Simulation summary

With r2SCAN+rVV10, we obtain for orthorhombic HgPrCsSe$_{3}$ [Cmcm, #63] a Cs root mean square displacement (1D RMSD) at 298 K of 0.158 Å, a Pr root mean square displacement (1D RMSD) at 298 K of 0.112 Å, a Hg root mean square displacement (1D RMSD) at 298 K of 0.144 Å and a Se root mean square displacement (1D RMSD) at 298 K of 0.115 Å. With r2SCAN, we obtain for tetragonal Al$_{3}$CuAs$_{2}$Se$_{2}$ [P$\bar{4}$m2, #115] a Cu root mean square displacement (1D RMSD) at 298 K of 0.131 Å, an Al root mean square displacement (1D RMSD) at 298 K of 0.094 Å, an As root mean square displacement (1D RMSD) at 298 K of 0.087 Å and a Se root mean square displacement (1D RMSD) at 298 K of 0.095 Å. With r2SCAN+U, we obtain for orthorhombic VLa$_{3}$O$_{6}$ [Cmc2$_{1}$, #36] a La root mean square displacement (1D RMSD) at 298 K of 0.075 Å, a V root mean square displacement (1D RMSD) at 298 K of 0.076 Å and an O root mean square displacement (1D RMSD) at 298 K of 0.093 Å. Calculations on monoclinic niobium(IV) oxide (NbO$_{2}$) [P2$_{1}$/c, #14] with r2SCAN yield a Nb root mean square displacement (1D RMSD) at 298 K of 0.057 Å and an O root mean square displacement (1D RMSD) at 298 K of 0.078 Å. With r2SCAN, we obtain for monoclinic SrK$_{2}$P$_{2}$O$_{6}$ [C2/m, #12] a K root mean square displacement (1D RMSD) at 298 K of 0.131 Å, a Sr root mean square displacement (1D RMSD) at 298 K of 0.085 Å, a P root mean square displacement (1D RMSD) at 298 K of 0.082 Å and an O root mean square displacement (1D RMSD) at 298 K of 0.124 Å. Calculations on orthorhombic ZnMg$_{2}$Se$_{2}$S [Cmc2$_{1}$, #36] with r2SCAN yield a Mg root mean square displacement (1D RMSD) at 298 K of 0.119 Å, a Zn root mean square displacement (1D RMSD) at 298 K of 0.115 Å, a Se root mean square displacement (1D RMSD) at 298 K of 0.108 Å and a S root mean square displacement (1D RMSD) at 298 K of 0.103 Å. Calculations on Cs2AgAuCl6 [I4/mmm] with r2SCAN+rVV10 yield a Cs root mean square displacement (1D RMSD) at 298 K of 0.165 Å, an Ag root mean square displacement (1D RMSD) at 298 K of 0.126 Å, an Au root mean square displacement (1D RMSD) at 298 K of 0.115 Å and a Cl root mean square displacement (1D RMSD) at 298 K of 0.161 Å. Calculations on orthorhombic Ti$_{4}$N$_{3}$ [Cmmm, #65] with r2SCAN yield a Ti root mean square displacement (1D RMSD) at 298 K of 0.056 Å and a N root mean square displacement (1D RMSD) at 298 K of 0.060 Å. With r2SCAN, we obtain for orthorhombic magnesium orthostannate (Mg$_{2}$SnO$_{4}$) [Pbam, #55] a Mg root mean square displacement (1D RMSD) at 298 K of 0.075 Å, a Sn root mean square displacement (1D RMSD) at 298 K of 0.054 Å and an O root mean square displacement (1D RMSD) at 298 K of 0.071 Å. With r2SCAN+rVV10, we obtain for tetragonal HfBa$_{2}$Te$_{2}$S$_{2}$ [I4/mmm, #139] a Ba root mean square displacement (1D RMSD) at 298 K of 0.108 Å, a Hf root mean square displacement (1D RMSD) at 298 K of 0.086 Å, a Te root mean square displacement (1D RMSD) at 298 K of 0.105 Å and a S root mean square displacement (1D RMSD) at 298 K of 0.105 Å. With r2SCAN+rVV10, we obtain for rhombohedral zinc phosphorus triselenide (Zn$_{2}$P$_{2}$Se$_{6}$) [R$\bar{3}$, #148] a Zn root mean square displacement (1D RMSD) at 298 K of 0.155 Å, a P root mean square displacement (1D RMSD) at 298 K of 0.106 Å and a Se root mean square displacement (1D RMSD) at 298 K of 0.119 Å. Calculations on triclinic MnPF [P$\bar{1}$, #2] with r2SCAN yield a Mn root mean square displacement (1D RMSD) at 298 K of 0.109 Å, a P root mean square displacement (1D RMSD) at 298 K of 0.105 Å and a F root mean square displacement (1D RMSD) at 298 K of 0.121 Å. Calculations on half-Heusler PtDySb with r2SCAN yield a Dy root mean square displacement (1D RMSD) at 298 K of 0.071 Å, a Pt root mean square displacement (1D RMSD) at 298 K of 0.081 Å and a Sb root mean square displacement (1D RMSD) at 298 K of 0.071 Å. Calculations on olivine lithium iron(II) arsenate [Pnma, #62] with r2SCAN+U yield a Li root mean square displacement (1D RMSD) at 298 K of 0.153 Å, a Fe root mean square displacement (1D RMSD) at 298 K of 0.079 Å, an As root mean square displacement (1D RMSD) at 298 K of 0.071 Å and an O root mean square displacement (1D RMSD) at 298 K of 0.095 Å. Calculations on tetragonal ScGeNbO$_{6}$ [P4$_{2}$nm, #102] with r2SCAN yield a Sc root mean square displacement (1D RMSD) at 298 K of 0.069 Å, a Ge root mean square displacement (1D RMSD) at 298 K of 0.058 Å, a Nb root mean square displacement (1D RMSD) at 298 K of 0.060 Å and an O root mean square displacement (1D RMSD) at 298 K of 0.072 Å. With r2SCAN, we obtain for rhombohedral LaRbO$_{2}$ [R$\bar{3}$m, #166] a Rb root mean square displacement (1D RMSD) at 298 K of 0.124 Å, a La root mean square displacement (1D RMSD) at 298 K of 0.079 Å and an O root mean square displacement (1D RMSD) at 298 K of 0.097 Å.